First-principles data

## Sc2NiB6 [Pbam]
r2SCAN meta-GGA results
11 component of the elastic stiffness tensor in Voigt notation: 525 GPa
12 component of the elastic stiffness tensor in Voigt notation: 97.9 GPa
13 component of the elastic stiffness tensor in Voigt notation: 72.1 GPa
22 component of the elastic stiffness tensor in Voigt notation: 515 GPa
23 component of the elastic stiffness tensor in Voigt notation: 75.6 GPa
33 component of the elastic stiffness tensor in Voigt notation: 376 GPa

## C15 ScAl2
rev-vdW-DF2 results
formation energy from the elements: -0.49 eV/atom
expt.: formation enthalpy -141.6 kJ/mol (reaction calorimetry)

## C7H20ClO2PSi2 [P-1]
r2SCAN with spin–orbit coupling results
hole-band spin splitting: 0.00 meV
spin-splitting parameter α of the valence band: 0.00 eV Å
spin splitting of the conduction band: 0.00 meV
coefficient α of the linear-in-k spin splitting in the conduction band: 0.00 eV Å

## InS [R3m], nitrogen dopant on a sulfur site, at (0, 0, 0.29), Wyckoff 3a
r2SCAN+rVV10 with HSE06 band edges results
number of unpaired electrons per defect of charge 0: 1
number of unpaired electrons per defect of charge -1: 0.00

## 2D heterostructure SrFI/Bi2Te2Se
r2SCAN+rVV10 with HSE06 band edges results
remark: this method failed a lab check: barrier for holes
ΔE_v (Bi2Te2Se relative to SrFI): 1.60 eV

## P-6m2 MoP (0001) deposited on Cm ScAl3N4 (010) [wurtzite (11-20)]
r2SCAN+rVV10 results
remark: this method failed a lab check: work of separation
work of separation: 3.20 J m-2

## Ni2SiTe4 [Pm]
r2SCAN+rVV10 results
theoretical density: 6.78 g/cm^3
energy above the convex hull of competing phases: 36 meV/atom
cohesive energy of the solid: 3.73 eV/atom
density of states at the Fermi level: 0.46 per eV per atom

## CaNiAl6 [P4/mmm]
r2SCAN meta-GGA results
reflectance at 450 nm: 59 %
reflectance at 550 nm: 57 %
reflectance at 633 nm: 49 %
reflectance at 650 nm: 49 %

## CsCoAmS3 [Cmcm]
r2SCAN+rVV10 results
formation energy from the elements: -1.44 eV/atom

## Mg4Au5In [P4/mmm]
r2SCAN meta-GGA results
volume-normalized absorption cross section of a small nanosphere in water (400–700 nm): 8.0 μm²/μm³
volume-normalized absorption cross section of a small nanosphere in water (700–1350 nm): 1.9 μm²/μm³

## RbAlThS4 [P21/m]
r2SCAN+rVV10 results
Rb-site V_zz: 2.45 ×10²¹ V/m²
Rb quadrupolar asymmetry parameter η_Q: 0.41
Rb quadrupolar coupling constant C_Q (absolute value): 7.90 MHz
Rb NQR frequency ν_NQR (highest line): 4.06 MHz
Al-site V_zz: -1.39 ×10²¹ V/m²
Al quadrupolar asymmetry parameter η_Q: 0.37

## LiNbO3-type MgTiO3 [R3c], O 1s core level
HSE06 hybrid DFT results
BE relative to the VBM: 526.09 eV

## Sr2SeS [P4/nmm]
r2SCAN+rVV10 results
formation energy from the elements: -2.43 eV/atom

## Au2In3Ag [R3m]
DFT (PBEsol) results
lowest zone-centre optic mode frequency (negative when imaginary): 30.92 cm-1
phonon-limited basal-plane resistivity at room temperature: 7.541 uOhm cm
c-axis resistivity due to electron-phonon scattering at room temperature: 9.764 uOhm cm
λ_ep: 0.369
electron MFP at room temperature: 15.03 nm

## Ag4OF2 [C2/m]
r2SCAN meta-GGA results
average Ag Bader charge: 0.61 e
average O Bader charge: -0.95 e
average F Bader charge: -0.74 e

## alpha-AgSbS2 [C2/c], holes
r2SCAN with spin–orbit coupling results
Seebeck coefficient at 600 K and a carrier concentration of 1e+18 cm⁻³: 741 μV K⁻¹
Seebeck coefficient at 600 K and a carrier concentration of 1e+19 cm⁻³: 543 μV K⁻¹
Seebeck coefficient at 600 K and a carrier concentration of 1e+20 cm⁻³: 346 μV K⁻¹
Seebeck coefficient at 600 K and a carrier concentration of 1e+21 cm⁻³: 159 μV K⁻¹